First-principles data

Q: What does r2SCAN+rVV10 give for the Rb$_4$CaBr$_6$ (10$\bar{1}$1) surface (No. 167) (Br termination above a half-occupied layer of Rb and Rb, from the bulk band edges)?
A: The surface ionization energy is 6.08 eV.

Q: What does rev-vdW-DF2 give for a sheet of La2SeF2Cl2 (R-3m) (1 layer)?
A: The surface ionization energy is 6.85 eV.

Q: What does r²SCAN give for the GaAlS$_3$ (010) surface (No. 62) (3.6 Å slab)?
A: The surface ionization energy is 6.84 eV.

Task: estimate the HSE result for the Sm$_3$InS$_6$ (100) surface (No. 58) (a half-occupied layer of S termination above S, from the bulk band edges) (remark: 4f levels left out).
Answer: surface ionization energy 6.37 eV

Task: estimate the r²SCAN result for the Ho$_6$IrO$_{12}$ (0001) surface (No. 148) (remark: 4f levels left out).
Answer: surface ionization energy 5.86 eV

Q: What does HSE give for the Ba$_2$IrO$_5$ (101) surface (No. 62) (2 O termination above Ba, from the bulk band edges)?
A: The surface ionization energy is 5.38 eV.

Task: estimate the HSE12s result for a nanosheet of ordered HfSe$_{1.2}$Te$_{0.8}$ (No. 8) (2-layer) (remark: doubtful: this k-mesh is coarse for a metal).
Answer: surface ionization energy 5.23 eV

Task: estimate the HSE12 result for the LuScO$_3$ (100) surface (No. 62) (8.4 Å slab).
Answer: surface ionization energy 7.05 eV